First-principles data

When AlB4N3P2 (space group Fmm2) is calculated with MACE-MPA-0 (machine-learned potential) (remark: doubtful: it includes the strain energy of another functional's geometry), the ΔH_f is -0.33 eV atom⁻¹.
We ran RPA@r2SCAN on Ti2InAl (space group P4/mmm) and found that its ΔH_f is -0.32 eV atom⁻¹.
We ran SG4 on Ga2Ir (space group P-62m) and found that its ΔH_f is -0.41 eV atom⁻¹.
When C6H22CuN4O8 (space group P-1) is calculated with r2SCAN+rVV10, the ΔH_f is -0.64 eV atom⁻¹.
We ran LDA on CsCuSe2Zn (space group Cmme) (remark: doubtful: it includes the strain energy of another functional's geometry) and found that its ΔH_f is -0.63 eV atom⁻¹.
When Ag7Al2 (space group P-3m1) is calculated with r²SCAN, the ΔH_f is -0.01 eV atom⁻¹.
We ran BEEF-vdW on Co6NiTa2Ti2 (space group P3m1) and found that its ΔH_f is -0.16 eV atom⁻¹.
When C6Ta5Ti (space group P-3m1) is calculated with r2SCAN-L (remark: doubtful: it includes the strain energy of another functional's geometry), the ΔH_f is -0.75 eV atom⁻¹.
We ran r²SCAN on Al2La3Mg (space group P-3m1) and found that its ΔH_f is -0.31 eV atom⁻¹.
When In3Sc4Zr (space group I4/mmm) is calculated with r²SCAN, the ΔH_f is -0.41 eV atom⁻¹.
We ran r²SCAN on TiFeGa5 (space group P4/mmm) and found that its ΔH_f is -0.24 eV atom⁻¹.
When Ag2BaF8 (space group I422) is calculated with HSE (remark: doubtful: it includes the strain energy of another functional's geometry), the ΔH_f is -1.88 eV atom⁻¹.